Calculated properties

[HSE06] monoclinic Ga2 S2 Te1 (space group Cc, monoclinic), S-on-Ga antisite, on the 4a site, fractional coordinates 0, 0.07, 0 (remark: further charges may be stable): (+1/0) defect level above the top of the valence band = 0.78 eV, (+1/0) defect level below the bottom of the conduction band = 1.75 eV, (0/−1) defect level above the top of the valence band = 1.14 eV, (0/−1) defect level below the bottom of the conduction band = 1.39 eV, (−1/−3) defect level above the top of the valence band = 1.91 eV, (−1/−3) defect level below the bottom of the conduction band = 0.62 eV
[HSE06] InGaZnO4 (space group P2/m), Sn on In's site next to W on In's site, an ordered alloy (remark: Sn_In–W_In(+4) may not be converged): (+4/+3) defect level above the top of the valence band = 1.84 eV, (+4/+3) defect level below the bottom of the conduction band = 1.14 eV
[PBE0] beta-Si3N4 (space group P6_3/m, hexagonal), O interstitial neighboring a Si-on-N antisite (remark: Si_N–O_i can rearrange into a lower defect): (−1/−3) defect level above the top of the valence band = 5.26 eV
[HSE06] SrCa2O3 (space group P-3m1), Ca vacancy (remark: further charges may be stable): (+1/−1) defect level above the top of the valence band = 0.53 eV, (+1/−1) defect level below the bottom of the conduction band = 4.48 eV, (−1/−2) defect level above the top of the valence band = 0.91 eV, (−1/−2) defect level below the bottom of the conduction band = 4.09 eV
[r2SCAN+rVV10 with HSE06 band edges] 2H-WSe2, Sn atom occupying a Se lattice site: (+1/0) defect level above the top of the valence band = 0.10 eV, (+1/0) defect level below the bottom of the conduction band = 1.40 eV, (0/−1) defect level above the top of the valence band = 0.63 eV, (0/−1) defect level below the bottom of the conduction band = 0.87 eV, (−1/−2) defect level above the top of the valence band = 1.07 eV, (−1/−2) defect level below the bottom of the conduction band = 0.43 eV
[HSE06] monoclinic Ca1 O4 Zn3 (space group Cm, monoclinic), H interstitial: (+1/0) defect level above the top of the valence band = 2.98 eV, (+1/0) defect level below the bottom of the conduction band = 0.04 eV
[DD-RSH-CAM] wollastonite-1A (CaSiO3), O monovacancy, Wyckoff position 2i (0.24, 0.63, 0.52): (+2/0) defect level above the top of the valence band = 4.90 eV, (+2/0) defect level below the bottom of the conduction band = 4.16 eV, (0/−1) defect level above the top of the valence band = 8.47 eV, (0/−1) defect level below the bottom of the conduction band = 0.58 eV
[HSE06] orthorhombic Al1 O4 Ta1 (space group Pbcn, orthorhombic), Ta monovacancy: (−3/−4) defect level above the top of the valence band = 2.00 eV, (−3/−4) defect level below the bottom of the conduction band = 2.96 eV, (−4/−5) defect level above the top of the valence band = 2.06 eV, (−4/−5) defect level below the bottom of the conduction band = 2.90 eV